crystal; symmetry; functional; plasma energy [eV]; RMS Fermi velocity [×10⁵ m/s]; ρ_0λ product [×10⁻¹⁶ Ω m²]; min. plasma freq. [eV]; ω_p,max [eV]; best-axis ρλ [×10⁻¹⁶ Ω m²]
AgZnAl2; R3m; r²SCAN; 6.93; 12.2; 13.2; 6.73; 7.03; 13.1
orthorhombic YScSi2; Amm2; r²SCAN; 3.81; 4.70; 16.5; 2.22; 5.56; 7.65